Simulation summary

Formula, Space group, Functional, Remark, Result
VSi4C4Sn, No. 44, DFT (PBE), -, unit-cell volume 265.5 Å³; number of formula units Z 2
Ba2Mg4Se5S, No. 5, PET-OMat-S (machine-learned potential), -, unit cell volume 635.1 Å³; number of atoms in the cell 24
Ni6Ga4AlIn, No. 139, DFT (PBEsol), -, conventional cell volume 297.1 Å³; number of atoms in the cell 24
Ca2MgPd2, No. 71, r2SCAN meta-GGA, -, volume of the conventional unit cell 226.4 Å³; number of atoms in the cell 10; volume per atom 22.64 Å³
Mo2CoNi2Si4, No. 44, PET-OMat-S (machine-learned potential), -, unit cell volume (Z = 2) 254.8 Å³
Mo2CoPt, Pmmm, r2SCAN meta-GGA, -, conventional cell volume (4 atoms) 56.92 Å³
Pb6ZnSe7, No. 139, SevenNet-0 (machine-learned potential), -, cell volume V 814.6 Å³; number of formula units Z 2
La5Ni2Al3, Cmcm, r2SCAN meta-GGA, -, unit cell volume 1023 Å³; number of formula units Z 4; volume per atom 25.57 Å³
WTiC, Pna21, DFT (PBE), -, unit cell volume (12 atoms) 151.5 Å³; volume per atom 12.62 Å³
Ga5SeS4, No. 71, DFT (PBEsol), -, volume of the conventional unit cell 358.5 Å³; number of formula units Z 2
RhPt5, C2/m, HSE03, -, volume of the conventional unit cell 178.9 Å³; number of formula units Z 2
InMo2N3, No. 194, r2SCAN meta-GGA, -, unit cell volume 284.2 Å³; number of atoms in the cell 24
MgNbPt2, P4/mmm, DFT (PBEsol), -, volume of the unit cell (Z = 1) 62.49 Å³
PbZn3S4, No. 215, TM, -, unit cell volume (8 atoms) 181.8 Å³
CdTiAs2, No. 160, DFT (PBEsol), doubtful, "unit cell volume (hexagonal axes, Z = 3) 299.7 Å³"
CaGeO3 perovskite, Pnma, r2SCAN meta-GGA, -, unit cell volume (Z = 4) 207.2 Å³
LuInS2, No. 160, N12, -, unit cell volume (hexagonal axes) 286.5 Å³; number of formula units Z 3
Ru6Al4CuNi, No. 156, DFT (PBEsol), -, unit-cell volume (Z = 1) 161.3 Å³
Ca3CdO4, No. 123, SevenNet-l3i5 (machine-learned potential), -, unit cell volume 112.2 Å³; number of atoms in the cell 8
TaNi3CuZn2Ga, No. 129, r2SCAN meta-GGA, -, unit cell volume (16 atoms) 200.8 Å³
K3Mg2NpS6, No. 12, r2SCAN meta-GGA, -, unit cell volume 571.2 Å³; number of formula units Z 2
NiAgCu2, No. 119, DFT (PBEsol), -, unit-cell volume (8 atoms) 99.26 Å³; volume per atom 12.41 Å³
PbGeSSe, No. 31, PET-OMat-S (machine-learned potential), -, cell volume 208.6 Å³; number of formula units Z 2
titanium monosulfide, No. 194, r2SCAN+rVV10, -, cell volume 58.76 Å³; number of formula units Z 2